According to r2SCAN, WMo4 (I4/m) has a g(EF) of 0.52 per eV per atom.
At the r²SCAN with spin–orbit coupling level, holes in Ba2Ca2BiSbO (#107) (remark: The undoped crystal's own electrons and holes change the coefficient by 10 μV/K or more up to 10¹⁹ per cm³ at 600 K and up to 10¹⁹ at 900 K, and the second set's often at heavier doping and lower temperature too. Those values hang on the gap, and on giving electrons and holes the same relaxation time. r2SCAN usually makes a gap too narrow. HSE06 gives these bands a gap of 0.39 eV) shows a thermoelectric power (TEP) at 900 K with doping of 1e+18 per cubic centimetre of 16 μV K⁻¹, a thermoelectric power (TEP) at 900 K with doping of 1e+19 per cubic centimetre of 165 μV K⁻¹ and a thermoelectric power (TEP) at 900 K with doping of 1e+20 per cubic centimetre of 131 μV K⁻¹.
According to r²SCAN with spin–orbit coupling, In2SiS3 (#2) (remark: The undoped crystal's own electrons and holes change the coefficient by 10 μV/K or more up to 10¹⁸ per cm³ at 900 K, and the second set's often at heavier doping and lower temperature too. Those values hang on the gap, and on giving electrons and holes the same relaxation time. r2SCAN usually makes a gap too narrow. HSE06 gives these bands a gap of 1.02 eV) has an intrinsic σ/τ along the most conductive axis at 600 K of 0.0055 ×10¹⁸ per Ω m s, an intrinsic σ/τ along the most conductive axis at 900 K of 0.13 ×10¹⁸ per Ω m s, an undoped electrical conductivity normalised by relaxation time τ (second principal axis, 600 K) of 0.0032 ×10¹⁸ per Ω m s, an undoped electrical conductivity normalised by relaxation time τ (second principal axis, 900 K) of 0.073 ×10¹⁸ per Ω m s, a σ/τ (no doping, third principal direction, T = 600 K) of 0.00062 ×10¹⁸ per Ω m s and a σ/τ (no doping, third principal direction, T = 900 K) of 0.016 ×10¹⁸ per Ω m s.
According to PBEsol, Sc4Ru3Ir (#229) has a density of states N(E) averaged over approximately EF ± 0.4 eV of 0.740 states/eV per atom, an arithmetic mean of the Voigt and Reuss shear moduli of 69.88 GPa, an aggregate Young's modulus Y (VRH) of 183.6 GPa, a highest Γ-point phonon frequency of the simulation cell of 280.4 cm-1, a ScIr–ScRu mixing energy (Pm-3m endmembers as reference) of -24.71 meV per atom and a Poisson's ratio (Voigt–Reuss–Hill average) of 0.314.